Computed values

- R-3m B$_{6}$As (10-11) with a P4$_{2}$/mnm CrO$_{2}$ (110) overlayer: r2SCAN+rVV10 with HSE06 band edges (remark: this method failed a lab check: a barrier's change between two metals on one substrate) n-type Schottky barrier height 1.92 eV, p-type Schottky barrier height 1.47 eV
- Mg$_{3}$PI$_{3}$ [Pm]: vdW-DF2 wavenumber of the lowest-lying optical phonon at the Brillouin zone centre (negative if imaginary) 34.38 1/cm